DFT (r2SCAN) run on MgAl3GeN5 (space group Pm) finished: ρ = 3.77 g/cm³, energy above the convex hull of competing phases = 11 meV per atom, atomisation energy per atom = 5.29 eV/atom
DFT (r2SCAN) run on KSc(CO3)2 (space group R-3) finished: ρ = 2.65 g/cm³, energy above the convex hull of competing phases = -97 meV per atom, atomisation energy per atom = 5.96 eV/atom
DFT (r2SCAN) run on Sr7Ru3O13 (space group P4/mmm) finished: ρ = 5.75 g/cm³, energy above the convex hull of competing phases = 10 meV per atom, atomisation energy per atom = 5.37 eV/atom, D(EF) = 0.18 per eV per atom
DFT (r2SCAN) run on Cu2Ag2In (space group Cm) finished: ρ = 9.644 g/cm³, average nearest-neighbor distance = 2.653 angstrom, lattice parameter a = 8.245 angstrom, b = 4.234 angstrom, unit cell dimension c = 5.709 angstrom, angle between the a and c axes of the conventional cell = 127.7 °
r2SCAN+rVV10 run on amorphous Si21Ge17Te62 (remark: a learned potential made the glass) finished: mass density = 4.785 g/cm³, Young's modulus (Y) = 22.183 GPa, average CN = 2.757, bond length (mean) = 2.591 angstrom, energy of formation from the elements = 0.036 eV/atom
DFT (r2SCAN) run on BaPd2Zn2 (space group Fddd) finished: ρ = 7.13 g/cm³, energy above the convex hull of competing phases = 34 meV per atom, atomisation energy per atom = 3.19 eV/atom, D(EF) = 0.39 per eV per atom
DFT (r2SCAN) run on LiMnCoSb (space group F-43m) finished: ρ = 7.34 g/cm³, atomisation energy per atom = 3.22 eV/atom, D(EF) = 0.261 per eV per atom
DFT (r2SCAN) run on Mn2Fe2GeAs (space group Pmma) finished: ρ = 7.08 g/cm³, energy above the convex hull of competing phases = 24 meV per atom, atomisation energy per atom = 3.98 eV/atom, D(EF) = 0.33 per eV per atom
hybrid DFT (HSE06) run on Li4CuPBrCl (space group Imm2) finished: ρ = 2.315 g/cm³, average nearest-neighbor distance = 2.383 angstrom, lattice parameter a = 4.177 angstrom, b = 6.179 angstrom, unit cell dimension c = 13.21 angstrom, ⟨dNN⟩ (P site, 6-fold coordination) = 2.310 angstrom
DFT (r2SCAN) run on Ti4V3SbO18 (space group P1) finished: ρ = 4.57 g/cm³, energy above the convex hull of competing phases = 46 meV per atom, atomisation energy per atom = 6.02 eV/atom
DFT (PBEsol) run on CaUSi4 (space group I-4m2) finished: ρ = 5.894 g/cm³, average nearest-neighbor distance = 2.539 angstrom
OFR2 run on breithauptite (nickel antimonide) finished: ρ = 8.85 g/cm³, D(EF) = 0.48 per eV per atom [expt.: density = 8.639 g/cm³ (breithauptite, X-ray density)]